At the DFT (r2SCAN) level, RuYAsO (P4/nmm) shows a PDOS(E$_{F}$) of yttrium 4d orbitals per eV per atom of Y of 0.059, a PDOS(E$_{F}$) of ruthenium 4d orbitals per eV per atom of Ru of 0.71, a PDOS(E$_{F}$) of arsenic 4s orbitals per eV per atom of As of 0.001, a PDOS(E$_{F}$) of arsenic 4p orbitals per eV per atom of As of 0.11 and a PDOS(E$_{F}$) of oxygen 2p orbitals per eV per atom of O of 0.012.

At the r2SCAN+U level, Ra2MnNpO6 (Fm-3m) shows a mean Bader effective charge Q$_{B}$ of Ra of 1.63 e, a mean Bader effective charge Q$_{B}$ of Mn of 1.60 e, a mean Bader effective charge Q$_{B}$ of Np of 2.69 e and a mean Bader effective charge Q$_{B}$ of O of -1.26 e.

At the DFT (r2SCAN) level, Sc4CuAuZnAl (R3m) (1 + 1 superlattice) shows an average volume per atom of 18.6 Å³ per atom.

At the r2SCAN+rVV10 level, GaGeAsS (P3m1) (at 600 K) shows a phonon frequency at 50% of cumulative κ$_{lat}$ (grain size 100 nm) of 76 cm⁻¹ and a phonon frequency at 90% of cumulative κ$_{lat}$ (grain size 100 nm) of 129 cm⁻¹.